Calculated properties

Calculations on Cr3MnSe8 (space group R-3m) with rev-vdW-DF2 yield a unit cell volume (hexagonal axes) of 738.8 Å³ and a number of atoms in the cell of 36.

With MACE-MPA-0+D3(BJ) (machine-learned potential), we obtain for MgZnSn2O6 (space group R3) a unit cell volume (hexagonal axes) of 346.4 Å³ and a number of formula units Z of 3.

Calculations on CuPdTa (space group P6̄m2) with r2SCAN+rVV10 yield a unit cell volume (Z = 1) of 43.44 Å³ and a volume per atom of 14.48 Å³.

Calculations on CsNiC2N2Br (space group I4/mmm) with DFT (PBEsol) yield a unit cell volume of 558.8 Å³ and a number of formula units Z of 4.

With DFT (PBEsol), we obtain for BaHfSb₂ (space group R3̄m) a unit cell volume (hexagonal axes, 12 atoms) of 370.2 Å³.

Calculations on PbSi (space group I4̄m2) with DFT (PBE) yield a unit cell volume (Z = 2) of 98.10 Å³ and a volume per atom of 24.52 Å³.

With r2SCAN+rVV10, we obtain for NiTeSe4 (space group P-1) a unit cell volume of 136.4 Å³ and a number of atoms in the cell of 6.

Calculations on InTi4N5 (space group C2) with r2SCAN meta-GGA yield a unit cell volume of 1352 Å³ and a number of formula units Z of 12.